{"compound": "La₃CuAl₂O₉", "space_group": "P3̄m1", "method": "DFT-r2SCAN", "average La Bader charge [e]": 2.16, "average Cu Bader charge [e]": 1.49, "average Al Bader charge [e]": 2.59, "average O Bader charge [e]": -1.46}